hexagonal ZnIn₂S₄ in P3̄m1, no. 164 by HSE06 -> assured HSE06 electron DOS effective mass 0.28 m₀, HSE06 minimum same-k energy spacing from the lowest conduction band to the next near the conduction band minimum (up to 5 eV) 0.58 eV, average effective mass of the heavier carrier (HSE06) 3.39 m₀